Simulation summary

GGA-PBEsol run on LaGe2 (No. 191) finished: conventional cell volume = 69.64 Å³, number of formula units Z = 1, volume per atom = 23.21 Å³
r²SCAN run on ZnNiCr4Se8 (No. 216) finished: conventional cell volume = 1147 Å³, number of atoms in the cell = 56
vdW-DF3-opt2 run on Ag2ZnSiS2Se2 (No. 5) finished: unit cell volume = 356.5 Å³, number of atoms in the cell = 16, volume per atom = 22.28 Å³
PET-MAD-S 1.6 (machine-learned potential) run on Al4PBiSb2 (No. 160) finished: volume of the unit cell (hexagonal axes, 24 atoms) = 666.5 Å³
r²SCAN run on D03 NdMg3 finished: volume of the conventional unit cell (Z = 4) = 405.8 Å³
r²SCAN run on GaAlPSb (No. 8) finished: unit cell volume (16 atoms) = 391.3 Å³
PET-OMAD-S (machine-learned potential) run on In4AsN3 (No. 221) finished: unit cell volume (8 atoms) = 123.0 Å³
r²SCAN run on Lu3MnFeSb3O14 (R-3m) (remark: not the ground state) finished: cell volume (hexagonal axes) = 797.3 Å³, number of atoms in the cell = 66